DFT results

Q: What does r2SCAN+rVV10 give for VReCl₆ (R3, no. 146)?
A: The ΔH_f is -1.28 eV atom⁻¹.

Q: What does r2SCAN+rVV10 give for NdMoBO₆ (P2₁, no. 4)?
A: The ΔH_f is -2.83 eV atom⁻¹.

Task: estimate the r2SCAN result for Li₂CuGe (Fm-3m, no. 225).
Answer: ΔH_f -0.12 eV atom⁻¹

Task: estimate the r2SCAN+rVV10 result for SnPSeS₂ (Pc, no. 7).
Answer: ΔH_f -0.38 eV atom⁻¹